First-principles data

| formula | space group | case | functional | remark | result |
|---|---|---|---|---|---|
| Sr3Ca2ZrIr | P4/nmm | - | DFT-r2SCAN | - | calculated energy gap 0.00 eV |
| Mg3Zn2Ga2 | Immm | - | DFT-r2SCAN | - | average QTAIM charge of Mg 1.54 e; average QTAIM charge of Zn -0.75 e; average QTAIM charge of Ga -1.56 e |
| NaZn(CO3)(OH) | Pc | - | DFT-r2SCAN | without LO-TO splitting | ω_max(Γ) 3388 cm-1 |
| CsDy(SeO4)2 | P-3 | - | DFT-r2SCAN | - | energy separation between the two highest valence bands 0.00 eV |
| Co2Ni2AgAl5 | P2/m | - | DFT-r2SCAN | - | average distance from the Ag site to its 14 nearest neighbors 2.775 Å |
| SiTe | Cmc21 | started as P21 | RPA@r²SCAN | - | formation energy from the elements -0.04 eV/atom |
| K2Mn3(HPO3)4 | R-3m | - | r²SCAN+U | - | largest sphere-integrated spin magnetisation 4.31 Bohr magnetons |
| DyNbO4 | I41/a | (001) surface | DFT-r2SCAN | 4f levels left out | surface ionization potential (IP) 7.57 eV |